DFT results

Task: estimate the HSE06 hybrid DFT result for Cl incorporated on the O site (ClO) in a-HfSiO4 (remark: this method failed its lab check; a learned potential made the glass).
Answer: standard deviation over sites of the transition level above valence band (+1/0) 0.38 eV

Task: estimate the HSE06 hybrid DFT result for Sr incorporated on the Hf site (SrHf) in a-HfO2 (remark: this method failed its lab check; a learned potential made the glass).
Answer: standard deviation over sites of the transition level above valence band (0/-1) 0.30 eV, standard deviation over sites of the transition level above valence band (-1/-2) 0.23 eV and standard deviation over sites of the transition level above valence band (0/-2) 0.22 eV

Task: estimate the HSE06 hybrid DFT result for Ti on Zr's site in amorphous ZrO2 (remark: this method failed its lab check; a learned potential made the glass).
Answer: standard deviation over sites of the transition level above valence band (+1/0) 0.14 eV, standard deviation over sites of the transition level above valence band (0/-1) 0.18 eV and standard deviation over sites of the transition level above valence band (-1/-2) 0.24 eV

Q: What does HSE06 hybrid DFT give for P incorporated on the O site (PO) in a-Al2HfO5 (remark: this method failed its lab check; a learned potential made the glass)?
A: The standard deviation over sites of the transition level above valence band (+1/0) is 0.55 eV, the standard deviation over sites of the transition level above valence band (0/-1) is 0.50 eV and the standard deviation over sites of the transition level above valence band (+1/-1) is 0.49 eV.

Q: What does HSE06 hybrid DFT give for a vacant O site (VO) in a-In2O3 (remark: this method failed its lab check; a learned potential made the glass; often metastable)?
A: The standard deviation over sites of the transition level above valence band (+2/0) is 0.15 eV.

Q: What does HSE06 hybrid DFT give for Ag incorporated on the Al site (AgAl) in a-Zr2Al2O7 (remark: this method failed its lab check; a learned potential made the glass)?
A: The standard deviation over sites of the transition level above valence band (+1/0) is 0.44 eV, the standard deviation over sites of the transition level above valence band (0/-1) is 0.40 eV, the standard deviation over sites of the transition level above valence band (-1/-2) is 0.52 eV and the standard deviation over sites of the transition level above valence band (0/-2) is 0.41 eV.

Q: What does HSE06 hybrid DFT give for Ge incorporated on the Al site (GeAl) in a-Al2MgO4 (remark: this method failed its lab check; a learned potential made the glass)?
A: The standard deviation over sites of the transition level above valence band (+1/0) is 0.40 eV, the standard deviation over sites of the transition level above valence band (0/-1) is 0.33 eV and the standard deviation over sites of the transition level above valence band (+1/-1) is 0.34 eV.